Simulation summary

Calculations on hexagonal Pd6LaSb4 (P-6m2, no. 187) with r2SCAN yield a colour CIELAB (L*) of 74, a colour CIELAB (a*) of 4, a colour CIELAB (b*) of 5 and a colour CIELAB (C*) of 6. With DD-RSH-CAM, we obtain for Zn2Si2PAs3 (C2) (+2% biaxial strain in the (001) plane) a calculated smallest direct gap of 1.822 eV. With r2SCAN+rVV10, we obtain for C5H11CuNO7S (P21) a bulk modulus of 23 GPa. Calculations on holes in tetragonal AlMg14CuO16 (P4/mmm, no. 123) with r2SCAN with spin–orbit coupling (remark: The undoped crystal's own electrons and holes change the coefficient by 10 μV/K or more up to 10¹⁹ per cm³ at 900 K, and the second set's often at heavier doping and lower temperature too. Those values, of which some even have their sign reversed, hang on the gap, and on giving electrons and holes the same relaxation time. r2SCAN usually makes a gap too narrow. HSE06 gives these bands a gap of 2.36 eV) yield a highest power factor over relaxation time (300 K) of 8.7 ×10¹⁰ W/(m K² s), a highest power factor over relaxation time (600 K) of 12 ×10¹⁰ W/(m K² s) and a highest power factor over relaxation time (900 K) of 15 ×10¹⁰ W/(m K² s). Calculations on a film of tetragonal strontium orthotitanate (001) on tetragonal thulium oxyiodide (001) with r2SCAN+rVV10 with HSE06 band edges (remark: 4f levels left out) yield a valence offset (film less substrate) of 1.77 eV and a conduction offset (film less substrate) of 1.30 eV. Calculations on triclinic Ag13Cu27(01-1) surface (P1, no. 1) with r2SCAN yield a surface energy of 1.3 J/m². With r2SCAN, we obtain for monoclinic Rh2Co (Cm, no. 8) a states at the Fermi level of 1.05 per eV per atom. With r2SCAN+U and HSE06, we obtain for orthorhombic VBaOF4 (Fdd2, no. 43) a highest polar longitudinal frequency of 1035 cm-1. Calculations on monoclinic SnMn4O8 (C2/m, no. 12) with r2SCAN+U yield a shear modulus of 52.2 GPa, a Young's modulus of 127 GPa, a Poisson ratio of 0.22, a density of 4.87 g/cm³, a hydrostatic bulk modulus of 56.2 GPa and a universal anisotropy index of 2.5. With r2SCAN+D3(BJ), we obtain for CdI2-type HfTe2 a volume of 31 Å³ per atom. With r2SCAN with spin–orbit coupling, we obtain for holes in orthorhombic SeO2 (P212121, no. 19) (remark: The holes are so heavy that they may hop rather than move in bands, which the calculation assumes) a Seebeck coefficient at 600 K (doping 1e+18 per cm³) of 874 μV/K, a Seebeck coefficient at 600 K (doping 1e+19 per cm³) of 675 μV/K, a Seebeck coefficient at 600 K (doping 1e+20 per cm³) of 477 μV/K and a Seebeck coefficient at 600 K (doping 1e+21 per cm³) of 276 μV/K. Calculations on monoclinic MnAl2Mg2S6 (C2/m, no. 12) with MACE-MPA-0 (machine-learned potential) yield a bulk modulus of 66 GPa. With r2SCAN+rVV10 with HSE06 band edges, we obtain for a hexagonal LiPd(0001) contact to trigonal gallium phosphate (10-10), lattice match 3 (remark: this method failed a lab check: a barrier's change between two metals on one substrate) an electron barrier of 0.646 eV and a hole barrier of 6.07 eV. Calculations on tetragonal Ga2BiS4 (P4/nnc, no. 126) with AMSET without the carriers' screening of phonons (r2SCAN's bands fitted to HSE06's, with spin-orbit coupling) yield a mobility of electrons at 600 K by AMSET of 1 cm²/(V s), a peak power factor with electrons at 600 K by AMSET of 1.1 μW/(cm K²), a Seebeck coefficient with 10¹⁹ electrons per cm³ at 600 K by AMSET of -480 μV/K, a peak figure of merit with electrons at 600 K for an assumed lattice of 0.07, a mobility of electrons at 600 K by AMSET along the second-best axis of 1 cm²/(V s) and a rate at which polar phonons scatter electrons in the pure crystal at 600 K of 401.3 per ps. Calculations on I-42m Cu2HgSiTe4(110) on P63/mmc MoSe2(0001) with r2SCAN+rVV10 with HSE06 band edges yield a valence offset (film less substrate) of 0.611 eV and a conduction offset (film less substrate) of -0.0965 eV. With r2SCAN, we obtain for tetragonal Pt3Sc2Y (P4/mmm, no. 123) a plasma frequency of 6.31 eV, a rms Fermi velocity of 6.99 ×10⁵ m/s, a resistivity times mean free path of 9.05 ×10⁻¹⁶ Ω m², a lowest plasma frequency of 5.68 eV, a highest plasma frequency of 6.60 eV and a resistivity times mean free path along best axis of 8.75 ×10⁻¹⁶ Ω m².